First-principles data

Within r2SCAN meta-GGA, the (100) surface of NiPt in C2/m (ending in Ni over Pt) is found to have a surface energy of 1.75 J/m².
Within HSE06 hybrid DFT, TaMoIr2 in I-4m2 is found to have a formation energy of -0.39 eV per atom.
orthorhombic SnNa$_{2}$Cl$_{4}$ in Cmmm was studied in r2SCAN meta-GGA, where its volume equals 26.5 Å³ per atom.
MgAg2Cu in I4/mmm (-2.4% biaxial strain in the (110) plane) was studied in r²SCAN+SOC, where its volume equals 15.6 Å³ per atom.
Mn6O7F5 in P1 was studied in r²SCAN+U, where its energy above hull equals 28 meV/atom and its density equals 4.51 g/cm³.
Within r2SCAN meta-GGA, cubic BiLuSrBaO$_{6}$ in F$\bar{4}$3m (remark: doubtful: the cell and its end members may not have kept one structure) is found to have an energy of mixing from Ba2LuBiO6 and Sr2LuBiO6 in the Fm-3m structure of 2.722 meV/atom.
orthorhombic TiCoCs$_{2}$S$_{4}$ in Fddd was studied in r²SCAN+rVV10, where its formation energy equals -1.39 eV per atom.
Within r2SCAN meta-GGA, Y2Rh5P2 in P4/mmm is found to have a field gradient Vzz (P) of 5.40 ×10²¹ V/m² and a field gradient's asymmetry (P) of 0.00.